Calculated properties

Crystal  Space group  Theory  Calculated bandgap [eV]  experiment
NbMo  #221  r2SCAN  0.00  -
BaCaNI  #166  HSE06  2.23  -
FeGa  #123  r2SCAN  0.00  -
NaLa$_{2}$AuO$_{4}$  #21  r2SCAN  1.31  -
Bi4TaO8Cl  P4/mmm  HSE06  2.52  -
β-trimagnesium diarsenide  -  HSE06  1.53  Mg3As2 (cubic, Ia-3): band gap = 2.6 eV
CsTlPo$_{2}$  #140  HSE06  0.50  -
stannite CuMn$_{2}$InSe$_{4}$  -  HSE06  1.90  -
SiCH2Br2  No. 40  DD-RSH-CAM with spin-orbit coupling  7.05  -
LiPt$_{2}$  #225  r2SCAN  0.00  -
AuSBr  #14  HSE06  1.60  -
BaMg$_{5}$Bi$_{4}$  #164  r2SCAN  0.57  -